Within DFT (r2SCAN), monoclinic La₅Ru₂ in C2/c, no. 15 is found to have a ρph(300 K) along the best-conducting direction (r2SCAN) of 215.50 micro-ohm cm, a resistivity anisotropy ρ_max/ρ_min (r2SCAN) of 1.57, a ρph(77 K) from Ziman's formula with r2SCAN of 63.48 micro-ohm cm, a phonon-limited temperature coefficient of resistivity α (r2SCAN, 300 K) of 0.339 % per K, a τ_Drude (300 K, r2SCAN) of 4.5 fs and an unscreened plasma frequency ωp from the r²SCAN functional of 1.97 eV.

Within DFT (r2SCAN), La2CuGa in Pmmn is found to have a ρph(300 K) along the best-conducting direction (r2SCAN) of 113.81 micro-ohm cm.

cubic ScHf₃N₄ in Pm3̄m, no. 221 was studied in DFT (r2SCAN), where its ρph(300 K) along the best-conducting direction (r2SCAN) equals 12.18 micro-ohm cm, its resistivity anisotropy ρ_max/ρ_min (r2SCAN) equals 1.00, its ρph(77 K) from Ziman's formula with r2SCAN equals 1.35 micro-ohm cm, its phonon-limited temperature coefficient of resistivity α (r2SCAN, 300 K) equals 0.430 % per K, its τ_Drude (300 K, r2SCAN) equals 6.1 fs and its unscreened plasma frequency ωp from the r²SCAN functional equals 8.09 eV.

rhombohedral ordered Hf₀.₅Ti₀.₅C in R3̄m, no. 166 was studied in DFT (r2SCAN), where its ρph(300 K) along the best-conducting direction (r2SCAN) equals 13.00 micro-ohm cm, its resistivity anisotropy ρ_max/ρ_min (r2SCAN) equals 1.10, its ρph(77 K) from Ziman's formula with r2SCAN equals 0.78 micro-ohm cm, its phonon-limited temperature coefficient of resistivity α (r2SCAN, 300 K) equals 0.518 % per K, its τ_Drude (300 K, r2SCAN) equals 25.0 fs and its unscreened plasma frequency ωp from the r²SCAN functional equals 3.76 eV.